DFT results

formula	symmetry	method	remark	result
orthorhombic B$_{2}$Mg	Cmmm	PET-MAD-S 1.6 (machine-learned potential)	-	unit cell volume (6 atoms) 56.26 Å³
rhombohedral InLu$_{3}$O$_{6}$	R3	r²SCAN+U	-	unit cell volume (hexagonal axes, Z = 3) 402.3 Å³
tetragonal Co$_{2}$FeSn	P4/mmm	SevenNet-0 (machine-learned potential)	doubtful: it relaxed to a cell whose proportions differ from the given one's by over 8%	unit cell volume (Z = 1) 53.02 Å³
cubic Rh$_{7}$W	Fm$\bar{3}$m	mBEEF	-	unit cell volume (32 atoms) 436.8 Å³
Mo2Ga2C	P63/mmc	r2SCAN	-	unit cell volume 144.5 Å³; number of atoms in the cell 10; volume per atom 14.45 Å³
rhombohedral GeSbScSe$_{4}$	R3m	vdW-DF-C09	-	unit cell volume (hexagonal axes) 510.7 Å³; number of atoms in the cell 21
kesterite AgCuSe$_{4}$SnZn	-	PET-OMat-S (machine-learned potential)	-	unit cell volume (16 atoms) 408.0 Å³
monoclinic BiI$_{16}$O$_{80}$Pr$_{15}$	C2	r2SCAN	-	unit cell volume 3340 Å³; number of atoms in the cell 224
tetragonal ordered In$_{0.5}$Ga$_{0.5}$Te	I4/mcm	r2SCAN	doubtful: this method may have relaxed the cell to another structure than the given one	unit cell volume 502.8 Å³; number of atoms in the cell 16
cubic Ge$_{3}$N$_{5}$Y	P2$_{1}$3	r2SCAN	-	unit cell volume (Z = 4) 445.7 Å³
D022 NbPd$_{3}$	-	SevenNet-0 (machine-learned potential)	-	unit cell volume (8 atoms) 126.1 Å³
InAlP2	P-4m2	PW91	-	unit cell volume 94.96 Å³; number of formula units Z 1